Computed values

Q: What does r2SCAN+SOC give for trigonal AgZnFeF6 (P-31c)?
A: The magnetocrystalline anisotropy K is 0.017 MJ/m³ and the magnetic anisotropy energy (MAE) is 0.013 meV per magnetic atom.

Task: estimate the r2SCAN with HSE06 band edges result for a boron dopant on a gallium site in beta-Ga2O3 (C2/m) (4i site at (0.09, 0, 0.29), under the growth conditions most favorable for the defect).
Answer: defect formation energy ΔHD,q (q = +2, EF = EV) -0.01 eV, defect formation energy ΔHD,q (q = +1, EF = EV) -0.08 eV and defect formation energy ΔHD,q (q = 0, EF = EV) 1.03 eV

Q: What does r2SCAN+rVV10 give for triclinic C17H14Cl2O4 (P-1)?
A: The E_hull is 235 meV per atom, the cohesive energy per atom is 5.04 eV per atom and the density is 1.54 g/cm3.

Task: estimate the r2SCAN result for tetragonal Y5Cu4Ag (P4/mmm).
Answer: density of states at the Fermi level 0.54 per eV per atom

Q: What does r2SCAN give for monoclinic Ag2Zn8Al3 (P2/m)?
A: The imaginary part of the dielectric constant due to interband transitions at 3 eV is 12 and the imaginary part of the dielectric constant due to interband transitions at 5 eV is 2.0.

Q: What does r2SCAN give for Cs3PO4 (Pnma)?
A: The Fröhlich coupling constant α for electrons is 4.30, the polaron binding energy E_pol (electron) is 137 meV, the polaron-renormalized electron effective mass is 1.6 m_0, the hole–LO-phonon Fröhlich coupling αh is 12.5 and the mean longitudinal optical phonon energy is 30 meV.

Task: estimate the derived from AMSET without the carriers' screening of phonons (r2SCAN's bands fitted to HSE06's, with spin-orbit coupling), and from the phonons' Boltzmann equation (r2SCAN+rVV10) result for rhombohedral ordered Mg0.75Hg0.25Te (R3m) (temperature: 300).
Answer: maximum n-type thermoelectric figure of merit at 300 K using the computed κL 0.0288

Task: estimate the r2SCAN with HSE06 band edges result for interstitial O in K2TeO3 (P-3) (remark: further charges may be stable).
Answer: (−2/−1) level relative to the valence band maximum 3.67 eV and (−2/−1) level's depth below the conduction band minimum 1.09 eV

Task: estimate the r2SCAN+U result for Tl2Ti2O7 (Fd-3m).
Answer: formation energy -2.1 eV per atom

Task: estimate the r2SCAN result for orthorhombic Ba2Ga3Sn (Pmm2).
Answer: volume-normalised absorption cross-section of a small spherical particle in water over 400–700 nm 13 μm²/μm³ and volume-normalised absorption cross-section of a small spherical particle in water over 700–1350 nm 4.4 μm²/μm³

Q: What does r2SCAN give for the monoclinic Sr5Hg2 (100) surface (C2/c)?
A: The WF is 2.5 eV.

Task: estimate the r2SCAN+rVV10 result for Sr2PdBi3 (Pmm2).
Answer: imaginary part of the dielectric constant due to interband transitions at 3 eV 9.7 and imaginary part of the dielectric constant due to interband transitions at 5 eV 6.0

Task: estimate the PBEsol+DMFT result for monoclinic Co2Fe (C2/c) (+1.2% axial strain in the [010] direction).
Answer: highest long-lived on-site d-electron moment in the paramagnetic (PM) phase 1.361 Bohr magnetons, instantaneous d-shell moment (maximum over sites) 2.216 Bohr magnetons and quasiparticle mass renormalization 2.253

Q: What does r2SCAN, from the optical spectrum give for tetragonal Cu9Al3Ge (P-42m)?
A: The free-carrier plasma frequency ωp is 3.27 eV.

Task: estimate the r2SCAN+rVV10 result for SnAsTe3 (R3m).
Answer: tin 5s occupation number per atom 1.6, Sn 5s-band center vs. EF (occupied states) -6.78 eV, tin 5p occupation number per atom 2.2, Sn 5p-band center vs. EF (occupied states) -4.21 eV, arsenic 4s occupation number per atom 1.9 and As 4s-band center vs. EF (occupied states) -10.73 eV

Task: estimate the r2SCAN result for Ag4Te (I4/m).
Answer: Ag–Ag nearest-neighbor distance 2.88 Å and nearest-neighbour Ag–Te distance 3.08 Å

Task: estimate the r2SCAN+U result for rhombohedral CaFe2Sb2(PO4)6 (R-3).
Answer: average on-site force constant of Ca 88 N/m, average on-site force constant of Fe 271 N/m, average on-site force constant of Sb 634 N/m, average on-site force constant of P 1005 N/m and average on-site force constant of O 361 N/m

Task: estimate the r2SCAN result for the orthorhombic GdMnO3 (100) surface (Pnma).
Answer: specific surface energy 1.1 J/m^2

Task: estimate the HSE06+SOC result for hole transport in zinc-blende CdSe (F-43m).
Answer: thermoelectric power (TEP) at 300 K with doping of 1e+18 per cubic centimetre 501 μV K⁻¹, thermoelectric power (TEP) at 300 K with doping of 1e+19 per cubic centimetre 306 μV K⁻¹, thermoelectric power (TEP) at 300 K with doping of 1e+20 per cubic centimetre 132 μV K⁻¹ and thermoelectric power (TEP) at 300 K with doping of 1e+21 per cubic centimetre 44 μV K⁻¹

Task: estimate the HSE06 result for Li2PmCoH8 (P-3m1) (remark: 4f levels left out).
Answer: calculated band-gap energy 2.1 eV

Q: What does r2SCAN give for WCoB (Pnma)?
A: The ratio of the second-largest to the largest principal plasma energy is 0.76, the solar absorption efficiency of a flat surface is 40 %, the T_vis (daylight, 200 nm thick film) is 0.00 %, the −Re(ε)/Im(ε) at a wavelength of 555 nm is 0.00, the reflectivity at 555 nm is 58 % and the absolute reflectance anisotropy between polarizations at 555 nm is 8 points.

Task: estimate the N12 result for cubic MgNbFeAl (F-43m) (remark: doubtful).
Answer: low-frequency dielectric constant 63

Task: estimate the r2SCAN result for trigonal TiTa2W3N6 (P3m1).
Answer: density 14.04 g/cm3, average nearest-neighbor distance 2.178 Å, a 2.891 Å, c lattice constant 17.07 Å and mean W-site bond distance (CN = 6) 2.181 Å

Task: estimate the HSE06 result for tetragonal Zn2SnAs2Se (I-4m2).
Answer: calculated band-gap energy 1.0 eV

Task: estimate the r2SCAN+U result for the monoclinic BaCaFeF7 (001) surface (P2/c) (terminated by 3 F over Ba).
Answer: azimuthally averaged tensile surface stress 0.7 N/m

Q: What does r2SCAN give for ilmenite-type MgGeO3?
A: The in-plane (ab) hole effective mass is 2.9 m_0 and the hole mass parallel to the c-axis is 4.9 m_0.

Q: What does r2SCAN give for Sc3RuPt2 (P4/mmm)?
A: The bare intraband plasma frequency ħω_p is 4.95 eV, the smallest principal Drude plasma energy ħω_p is 3.90 eV, the energy of the lowest plasmon mode is 11.87 eV, the −Re(ε)/Im(ε) at a wavelength of 633 nm is 0.59, the solar absorptance of an opaque sample is 40 % and the light transmittance τv of a 10 nm layer is 41 %.

Q: What does r2SCAN give for the rhombohedral ordered Hf0.75Ti0.25N (10-11) surface (R-3m) (terminated by N over Hf and Ti)?
A: The WF is 4.1 eV.

Task: estimate the r2SCAN result for Pd4Cu3Ga2 (P-3m1).
Answer: R at λ = 450 nm 50 %, R at λ = 550 nm 59 %, R at λ = 633 nm 66 % and R at λ = 650 nm 67 %

Q: What does r2SCAN give for tetragonal La2Au4Sn3Ge (P-4m2)?
A: The formation energy is -0.6 eV per atom.

Q: What does r2SCAN+rVV10 give for rhombohedral SrAl2Sb2 (R-3m) (300 K)?
A: The κL along a is 11 W/(m K), the κL,b is 11 W/(m K) and the lattice thermal conductivity κl in the c direction is 8.9 W/(m K).

Q: What does HSE06 with spin-orbit coupling where it matters, at 300 K give for rhombohedral Pb2TeI2 (R-3m)?
A: The density of states effective mass of holes calculated with the HSE06 hybrid functional is 0.37 m_0 and the electron density-of-states effective mass (HSE06) is 0.32 m_0.